First-principles data

Calculations on Al1 Cu2 Ni1 [P4/mmm] with r²SCAN yield an optical reflectivity R at 450 nm of 50 %, an optical reflectivity R at 550 nm of 51 %, an optical reflectivity R at 633 nm of 54 % and an optical reflectivity R at 650 nm of 56 %.
Calculations on Cu1 Ru1 Sc1 Zr1 [P4mm] with r²SCAN yield an optical reflectivity R at 450 nm of 47 %, an optical reflectivity R at 550 nm of 50 %, an optical reflectivity R at 633 nm of 50 % and an optical reflectivity R at 650 nm of 51 %.
Calculations on Cu2 Hf3 Ni1 Zn3 [P-62m] with r²SCAN yield an optical reflectivity R at 450 nm of 56 %, an optical reflectivity R at 550 nm of 58 %, an optical reflectivity R at 633 nm of 56 % and an optical reflectivity R at 650 nm of 56 %.
With r²SCAN, we obtain for Ga1 Ge3 La2 Pt4 [P-4m2] an optical reflectivity R at 450 nm of 44 %, an optical reflectivity R at 550 nm of 41 %, an optical reflectivity R at 633 nm of 52 % and an optical reflectivity R at 650 nm of 53 %.
Calculations on Co4 Dy7 Ge12 In1 [P4/m] with r²SCAN yield an optical reflectivity R at 450 nm of 48 %, an optical reflectivity R at 550 nm of 52 %, an optical reflectivity R at 633 nm of 51 % and an optical reflectivity R at 650 nm of 51 %.
With r²SCAN, we obtain for Ce1 Mg1 Rh1 Ru1 [Pmmm] an optical reflectivity R at 450 nm of 52 %, an optical reflectivity R at 550 nm of 55 %, an optical reflectivity R at 633 nm of 55 % and an optical reflectivity R at 650 nm of 55 %.
Calculations on Ge3 Nb10 Sn3 [Fmm2] with r²SCAN yield an optical reflectivity R at 450 nm of 50 %, an optical reflectivity R at 550 nm of 53 %, an optical reflectivity R at 633 nm of 55 % and an optical reflectivity R at 650 nm of 56 %.
Calculations on Pt1 Ru2 Zr3 [P4/mmm] with r²SCAN yield an optical reflectivity R at 450 nm of 46 %, an optical reflectivity R at 550 nm of 47 %, an optical reflectivity R at 633 nm of 50 % and an optical reflectivity R at 650 nm of 52 %.
Calculations on In1 Nb6 Sb1 [Pm-3] with r²SCAN yield an optical reflectivity R at 450 nm of 55 %, an optical reflectivity R at 550 nm of 53 %, an optical reflectivity R at 633 nm of 57 % and an optical reflectivity R at 650 nm of 57 %.
Calculations on B1 Ru2 Zn1 [Cmcm] with r²SCAN yield an optical reflectivity R at 450 nm of 54 %, an optical reflectivity R at 550 nm of 56 %, an optical reflectivity R at 633 nm of 51 % and an optical reflectivity R at 650 nm of 50 %.
With r2SCAN+rVV10, we obtain for Ca4 La1 Se8 Y3 [R-3m] an optical reflectivity R at 450 nm of 10 %, an optical reflectivity R at 550 nm of 7 %, an optical reflectivity R at 633 nm of 16 % and an optical reflectivity R at 650 nm of 20 %.
Calculations on Al1 Si3 Zr2 [Amm2] with r²SCAN yield an optical reflectivity R at 450 nm of 49 %, an optical reflectivity R at 550 nm of 50 %, an optical reflectivity R at 633 nm of 48 % and an optical reflectivity R at 650 nm of 48 %.
Calculations on Al6 Pt1 Zn2 [Immm] with r²SCAN yield an optical reflectivity R at 450 nm of 64 %, an optical reflectivity R at 550 nm of 48 %, an optical reflectivity R at 633 nm of 38 % and an optical reflectivity R at 650 nm of 36 %.
Calculations on Ag5 Pt1 [Cm] with r²SCAN yield an optical reflectivity R at 450 nm of 58 %, an optical reflectivity R at 550 nm of 64 %, an optical reflectivity R at 633 nm of 66 % and an optical reflectivity R at 650 nm of 67 %.
Calculations on Pt1 Rh2 W2 [C2/c] with r²SCAN yield an optical reflectivity R at 450 nm of 60 %, an optical reflectivity R at 550 nm of 60 %, an optical reflectivity R at 633 nm of 61 % and an optical reflectivity R at 650 nm of 61 %.
With r²SCAN, we obtain for Mg2InSn3 [Cmmm] an optical reflectivity R at 450 nm of 79 %, an optical reflectivity R at 550 nm of 78 %, an optical reflectivity R at 633 nm of 83 % and an optical reflectivity R at 650 nm of 83 %.